Simulation summary

berndtite (tin disulfide) (P-3m1, trigonal) by vdW-DF-cx → cell volume (Z = 1) 68.22 Å³
hexagonal ThIrAl (P-62m, hexagonal) by r2SCAN → unit cell volume (Z = 3) 185.8 Å³
cubic BaCd3O4 (Pm-3m, cubic) by PBE → volume of the unit cell (8 atoms) 128.6 Å³, volume per atom 16.08 Å³
HfTiSi (P4/nmm) by r2SCAN → cell volume (Z = 2) 102.6 Å³
monoclinic ordered Sn0.1Ge0.1Si0.8 (Cm, monoclinic) by PBEsol → conventional cell volume 429.7 Å³, number of atoms in the cell 20
SrMg5Pd2 (Immm) by r2SCAN → unit cell volume (16 atoms) 366.6 Å³, volume per atom 22.91 Å³
trigonal Nb6CN2 (P312, trigonal) by PET-MAD-S 1.6 (machine-learned potential) → conventional cell volume 123.4 Å³, number of atoms in the cell 9
cubic CuAg3 (Pm-3m, cubic) by r2SCAN → volume of the conventional unit cell 63.54 Å³, number of formula units Z 1
trigonal TiCu (P3m1, trigonal) by PBE → cell volume V 88.38 Å³, number of formula units Z 3
MnAg4Au3 (C2/m) by r2SCAN → volume of the unit cell (Z = 2) 274.9 Å³
orthorhombic Cs2K2MgIn2As4 (Pccm, orthorhombic) by r²SCAN+rVV10 → unit-cell volume 722.0 Å³, number of atoms in the cell 22
tetragonal IrPt (P4/mmm, tetragonal) by PW91 → volume of the unit cell 30.40 Å³, number of atoms in the cell 2